DFT results

ZnCu (space group P-6m2); CHGNet 0.3.0 (machine-learned potential); volume of the conventional unit cell: 25.86 Å³; number of atoms in the cell: 2
monoclinic HgCu2SiSeS2Te (space group Cm); HSE; volume of the conventional unit cell: 359.6 Å³; number of atoms in the cell: 16
orthorhombic Ni5Sc12Sb (space group Immm); r²SCAN; volume of the conventional unit cell: 709.9 Å³; number of formula units Z: 2
monoclinic Sn2TiTaSe8 (space group C2/m); PET-OMat-S (machine-learned potential); volume of the conventional unit cell: 635.9 Å³; number of formula units Z: 2